DFT results

formula  space group  case  functional  remark  result
triclinic CuAsO2  P-1, #2  -  r²SCAN+rVV10  -  quadrupole coupling size (As) 195 MHz; highest NQR line (As) 104 MHz
rhombohedral Ga2Al5As4Sb3  R3m, #160  -  PET-OMat-S (machine-learned potential)  -  shear modulus (Hill average) 32.64 GPa; Young's modulus (Hill average) 81.83 GPa; elastic constant C11 101.8 GPa; elastic constant C12 33.03 GPa; elastic constant C13 28.52 GPa; elastic constant C33 115.0 GPa
hexagonal Zr3Co2Ga4  P-6, #174  Mn at the Co position (Mn_Co) (next to 3 Ga and 6 Zr), 1 in 6  HSE06  -  substitution energy 1.7 eV
tetragonal CaY2Mg  P4/mmm, #123  -  r2SCAN  -  states at the Fermi level per eV per atom of its element (Ca 3d) 0.45; states at the Fermi level per eV per atom of its element (Y 4d) 1.05
C20H11ClN2O3  P-1  -  r²SCAN+rVV10  -  energy above hull 311 meV/atom; cohesive energy 5.47 eV/atom; density 1.63 g/cm³
chalcopyrite ZnGeP2  -  Ge 3d5/2 XPS peak  HSE06  -  binding energy from the valence band top 29.31 eV
monoclinic Mg2CdSe3  Cc, #9  vacancy on the Mg sublattice (V_Mg), site 4a at 0 0.08 0  r²SCAN+rVV10 with HSE06 band edges  -  unpaired electrons (charge +2) 0.00; unpaired electrons (charge -1) 1; unpaired electrons (charge -2) 0.00
orthorhombic TaNbRhPt  Pmmm, #47  -  r2SCAN  -  absorption of a small sphere in water (400 to 700 nm) 11 μm²/μm³; absorption of a small sphere in water (700 to 1350 nm) 5.2 μm²/μm³
rhombohedral K2PbMnI6  R-3, #148  -  r²SCAN+U+rVV10  -  energy above hull 49 meV/atom; density 4.46 g/cm³; formation energy with spin-orbit coupling -1.069 eV/atom
triclinic C18H10Cl4N2  P-1, #2  -  r²SCAN+rVV10 shifted to the HSE06 gap  -  refractive index at 589 nm (at 29° from a) 1.81; refractive index at 589 nm (at 18° from c) 1.99; refractive index at 589 nm (at 29° from b) 2.11
rhombohedral TlAsF6  R-3, #148  -  r2SCAN  -  electron effective mass 0.94 electron masses
AgAl5  Pmmm  -  r2SCAN  -  plasma frequency 9.49 eV; rms Fermi velocity 12.6 ×10⁵ m/s; resistivity times mean free path 7.30 ×10⁻¹⁶ Ω m²; lowest plasma frequency 8.63 eV; highest plasma frequency 10.44 eV; resistivity times mean free path along best axis 6.18 ×10⁻¹⁶ Ω m²
KCaCrCl6  P-31c  -  r²SCAN+U+rVV10  -  electron effective mass 33.00 electron masses
HgP2  Pna21  P vacancy, site 4a at 0.01 0.73 0.15  r²SCAN with HSE06 band edges  further charges may be stable  emission width at 300 K (electron capture at charge 0) 0.25 eV
orthorhombic Hf4TiMo  Amm2, #38  -  PBEsol  -  density of states within about 0.2 eV of the Fermi level 1.236 states/eV per atom
monoclinic Ca4SiN4  P21/c, #14  free carriers (electrons)  HSE06 + spin-orbit coupling  -  Seebeck coefficient at 900 K (doping 1e+18 per cm³) -557 μV/K; Seebeck coefficient at 900 K (doping 1e+19 per cm³) -360 μV/K; Seebeck coefficient at 900 K (doping 1e+20 per cm³) -176 μV/K